Calculated properties

Calculations on Al₃Pd₂Sc [P6/mmm, no. 191] with PET-OMat-S (machine-learned potential) yield a unit cell volume of 101.6 Å³ and a number of formula units Z of 1.

Calculations on NaCuMnSe2 [Cm] with PBEsol yield a cell volume V of 199.0 Å³ and a number of atoms in the cell of 10.

Calculations on Ru2HfGe [Fm-3m] with r2SCAN yield a volume of the unit cell (Z = 4) of 240.2 Å³.

Calculations on cubic perovskite CsCdBr3 [Pm-3m] with SCAN yield a volume of the conventional unit cell of 169.1 Å³ and a number of formula units Z of 1.

Calculations on CsCuGd₂S₄ [Cmcm, no. 63] with r2SCAN yield a unit-cell volume (Z = 4) of 795.2 Å³.

Calculations on B₂GaInN₄ [I4̄2m, no. 121] with r2SCAN yield a unit cell volume of 147.1 Å³ and a number of formula units Z of 2.

Calculations on Ge₃Pb₃Se₆Sn₂Te₂ [Cm, no. 8] with rVV10 yield a cell volume V (32 atoms) of 942.2 Å³.

Calculations on rock-salt BN with optPBE-vdW yield a unit cell volume (Z = 4) of 43.61 Å³.

With WC, we obtain for Hf2NS [P63/mmc] a unit cell volume (8 atoms) of 113.0 Å³ and a volume per atom of 14.12 Å³.

With PBE, we obtain for C₂GeSi [P4̄m2, no. 115] a volume of the unit cell of 45.28 Å³ and a number of formula units Z of 1.

With PBEsol, we obtain for Ag₂C₂MgO₆ [P1̄, no. 2] a volume of the unit cell (Z = 1) of 119.9 Å³.

Calculations on In2Al2P3Sb [Amm2] with PET-OMAD-S (machine-learned potential) yield a volume of the conventional unit cell (16 atoms) of 396.8 Å³ and a volume per atom of 24.80 Å³.

With r2SCAN, we obtain for GaMn₂Zn₅ [Pbam, no. 55] a volume of the conventional unit cell (16 atoms) of 221.1 Å³ and a volume per atom of 13.82 Å³.

With PET-MAD-S 1.6 (machine-learned potential), we obtain for Ca₃Cl₃Sb [Pm3̄m, no. 221] a unit-cell volume of 210.1 Å³ and a number of atoms in the cell of 7.

With vdW-DF, we obtain for AuGaTiZn [Pmmm, no. 47] a volume of the unit cell of 68.38 Å³, a number of formula units Z of 1 and a volume per atom of 17.10 Å³.

Calculations on weberite-type Gd₃NbO₇ [C222₁, no. 20] with MACE-MPA-0 (machine-learned potential) yield a unit cell volume (44 atoms) of 624.6 Å³ and a volume per atom of 14.19 Å³.

Calculations on RhPd [I41/amd] with PBEsol yield a unit-cell volume (Z = 4) of 112.7 Å³ and a volume per atom of 14.09 Å³.

Calculations on Cs2Cu5Au12 [R-3m] with PBE yield a unit cell volume (hexagonal axes, 57 atoms) of 1128 Å³.

With WC, we obtain for ordered Ba₀.₅Sr₀.₅Te [R3m, no. 160] a volume of the unit cell (hexagonal axes, 12 atoms) of 469.5 Å³.

Calculations on Al₂LaSi₂Sr [P3̄m1, no. 164] with HSE06 yield a cell volume (6 atoms) of 142.6 Å³.

With LDA, we obtain for MoPd₅ [P6̄2m, no. 189] a unit cell volume of 85.36 Å³, a number of formula units Z of 1 and a volume per atom of 14.23 Å³.

Calculations on Ac₂CsF₇ [Cmmm, no. 65] with PBEsol yield a unit-cell volume (20 atoms) of 457.4 Å³.

Calculations on SbTi₃ [Pm3̄n, no. 223] with PBEsol yield a unit-cell volume of 136.7 Å³ and a number of atoms in the cell of 8.

Calculations on BaO₄Zn₃ [Cmmm, no. 65] with HSE12s yield a cell volume of 248.2 Å³ and a number of atoms in the cell of 16.

Calculations on Dy₂HgSn₂ [P4/mbm, no. 127] with r2SCAN yield a volume of the conventional unit cell of 259.9 Å³ and a number of atoms in the cell of 10.

Calculations on Ce₂MgOs [P4/mmm, no. 123] with r2SCAN yield a unit-cell volume (4 atoms) of 97.24 Å³.

Calculations on AgCo [P3̄m1, no. 164] with MACE-MPA-0 (machine-learned potential) yield a unit cell volume (Z = 2) of 58.97 Å³ and a volume per atom of 14.74 Å³.

Calculations on NiPtSn₂ [P3̄m1, no. 164] with r2SCAN yield a cell volume V of 74.48 Å³ and a number of atoms in the cell of 4.

With r2SCAN, we obtain for AlHfSc [P6₃/mmc, no. 194] a volume of the conventional unit cell of 122.0 Å³ and a number of atoms in the cell of 6.

With PET-OMat-S (machine-learned potential), we obtain for Cu₂Gd₂S₅ [P4₂/m, no. 84] a unit cell volume (Z = 2) of 371.0 Å³.

Calculations on Mo₂O₁₁V₂ [R3̄m, no. 166] with r2SCAN yield a unit cell volume (hexagonal axes, 45 atoms) of 631.4 Å³.

Calculations on Ag₂HgS₄Sn [I4̄2m, no. 121] with LDA yield a unit cell volume of 372.2 Å³, a number of atoms in the cell of 16 and a volume per atom of 23.26 Å³.